Calculations on ZrTiN2 (space group P4/mmm) (1/1 superlattice) with GGA-PBE yield a density ρ of 6.302 g/cm³, an average nearest-neighbour interatomic distance of 2.217 angstrom, an a of 3.151 angstrom, a cell length c of 4.434 angstrom, an avg. distance from Zr to its 6 NNs of 2.225 angstrom and an avg. distance from Ti to its 6 NNs of 2.225 angstrom.
With r²SCAN, we obtain for SrMg2As2 (space group P-3m1) (spin-unpolarized) a density ρ of 3.80 g/cm³ and a cohesion energy of 3.35 eV atom⁻¹.
Calculations on CuBe2BS4 (space group I-4) with r²SCAN yield a density ρ of 3.20 g/cm³, a signed distance to the hull of all other phases (positive above) of 39 meV per atom and a cohesion energy of 4.48 eV atom⁻¹.
With r²SCAN, we obtain for CaZn2AsP (space group P3m1) a density ρ of 4.62 g/cm³, a signed distance to the hull of all other phases (positive above) of 6 meV per atom and a cohesion energy of 3.08 eV atom⁻¹.
Calculations on potassium thiogallate (space group I-42d) with GGA-PBE yield a density ρ of 2.73 g/cm³, a signed distance to the hull of all other phases (positive above) of 45 meV per atom and a cohesion energy of 3.42 eV atom⁻¹.
With GGA-PBE, we obtain for cubic spinel cadmium indate a density ρ of 6.67 g/cm³, a signed distance to the hull of all other phases (positive above) of -34 meV per atom and a cohesion energy of 3.99 eV atom⁻¹. In the lab, it shows a density of 6.92 g/cm³ (spinel, powder).
Calculations on NaNiRuF6 (space group P312) with r²SCAN+rVV10 yield a density ρ of 4.77 g/cm³ and a cohesion energy of 4.24 eV atom⁻¹.
Calculations on HoZnSiH (space group P4/nmm) with r²SCAN yield a density ρ of 7.48 g/cm³ and a density of states at the Fermi level of 0.082 per eV per atom.